First-principles data

compound & space group & method & remark & result \\
\hline
CoPtGeSi & P2₁ & GGA-PBE & - & volume of the conventional unit cell (Z = 2) 110.8 Å³; volume per atom 13.84 Å³ \\
ScFeTe3 & Pm-3m & GGA-PBE & - & volume of the conventional unit cell (Z = 1) 134.0 Å³; volume per atom 26.80 Å³ \\
hexagonal barium dibromide & - & PET-OMat-S (machine-learned potential) & - & volume of the conventional unit cell (9 atoms) 318.1 Å³ \\
CoRu₃Ni₄ & P4/mmm & r²SCAN & doubtful: the cell isn't fully relaxed & volume of the conventional unit cell 94.37 Å³; number of atoms in the cell 8 \\
GdGe₃₉AsSe₃₂S₇ & P1 & r²SCAN & - & volume of the conventional unit cell 1976 Å³; number of atoms in the cell 80 \\
Ta₂Co₆C & Fm-3m & r²SCAN & - & volume of the conventional unit cell 396.7 Å³; number of atoms in the cell 36 \\
marcasite-type nickel diselenide & Pnnm & r2SCAN+rVV10 & - & volume of the conventional unit cell 105.8 Å³; number of formula units Z 2 \\
Cd₂CrMoO₈ & I-4m2 & GGA-PBE & doubtful & volume of the conventional unit cell (Z = 2) 341.3 Å³; volume per atom 14.22 Å³ \\
Ta₂NbO₃ & P4/mmm & r²SCAN & - & volume of the conventional unit cell (6 atoms) 74.64 Å³ \\
V₆O & P-31m & TM & - & volume of the conventional unit cell 87.02 Å³; number of formula units Z 1; volume per atom 12.43 Å³ \\
PdInSb & P4₂/mmc & r²SCAN & - & volume of the conventional unit cell 136.5 Å³; number of atoms in the cell 6; volume per atom 22.75 Å³ \\
WMoO₆ & P4mm & GGA-PBE & - & volume of the conventional unit cell 115.1 Å³; number of formula units Z 1 \\
Ta₃Te₂ & I4/mmm & vdW-DF3-opt2 & - & volume of the conventional unit cell (Z = 2) 222.4 Å³ \\
wurtzite boron monophosphide & P6₃mc & HSE & - & volume of the conventional unit cell (Z = 2) 46.32 Å³ \\
AgInAt₄ & I-4 & LDA & - & volume of the conventional unit cell (12 atoms) 491.3 Å³ \\
CoMnFeCrN4 & Pmma & r²SCAN & - & volume of the conventional unit cell (Z = 8) 891.5 Å³ \\
OsIn₃ & P4₂/mnm & GGA-PBEsol & - & volume of the conventional unit cell (Z = 4) 357.3 Å³ \\
Pu & P63/m & LDA & doubtful & volume of the conventional unit cell 145.9 Å³; number of atoms in the cell 8 \\
Ru7Al & Fmm2 & GFN1-xTB (tight binding) & - & volume of the conventional unit cell 433.4 Å³; number of atoms in the cell 32 \\
TaTe₄I & P-1 & r2SCAN+rVV10 & - & volume of the conventional unit cell 392.0 Å³; number of atoms in the cell 12 \\
Cs₂AgCuBr₅Cl & I4mm & r²SCAN & - & volume of the conventional unit cell (20 atoms) 625.7 Å³; volume per atom 31.29 Å³ \\
barium cobalt tantalate (Ba₃CoTa₂O₉) & P-3m1 & r²SCAN & - & volume of the conventional unit cell 204.6 Å³; number of formula units Z 1; volume per atom 13.64 Å³ \\
sodium tetrafluoroscandate (NaScF₄) & R-3m & rSCAN & - & volume of the conventional unit cell (hexagonal axes, Z = 3) 215.1 Å³; volume per atom 11.95 Å³ \\
GeNb₉O₉Br₂₀F & Cm & r²SCAN & - & volume of the conventional unit cell 1959 Å³; number of formula units Z 2; volume per atom 24.49 Å³ \\